Computed values

Compound, Space group, experiment, Theory, Cv(50 K) [J/(mol K)], Cv(100 K) [J/(mol K)], Cv(200 K) [J/(mol K)], Cv(298 K) [J/(mol K)], Cv(600 K) [J/(mol K)], Cv(1000 K) [J/(mol K)]
Ba2AgO2F, No. 166, -, r2SCAN, 55.2, 91.2, 123.0, 135.0, 145.8, 148.2
Mg3N2, No. 167, "Mg3N2 (α, Ia-3): heat capacity 24.05 cal/(mol K) (293 K)", r2SCAN, 4.5, 25.5, 69.5, 93.0, 115.5, 121.0
Ba4CoRe2O12, No. 166, -, r²SCAN+U, 89, 194, 315, 378, 445, 462
Ca3CuIrO6, C2/c, -, r2SCAN, 33, 98, 183, 222, 260, 268
CuSeO4, No. 15, -, r2SCAN, 21.6, 49.2, 86.4, 108.6, 135.6, 144.0
B27-TiB, -, -, r2SCAN, 1.2, 9.0, 25.4, 35.0, 45.2, 48.2
MgRh6As4, P-6m2, -, r2SCAN, 77, 176, 242, 258, 271, 273
Cu2ZnGeTe2S2, Fmm2, -, r2SCAN, 68.0, 129.6, 175.2, 187.2, 196.8, 198.4
Ba2AuSe, No. 59, -, r²SCAN+rVV10, 65.2, 88.8, 96.8, 98.4, 99.6, 99.6
BaNbO2N, P4mm, -, r2SCAN, 20.0, 48.5, 83.5, 100.0, 116.5, 121.5
InSnTe, R-3m, -, r²SCAN+rVV10, 37.5, 58.8, 69.9, 72.6, 74.4, 74.7
SmNiIn, No. 189, -, r2SCAN, 35.1, 59.7, 70.5, 72.9, 74.4, 74.7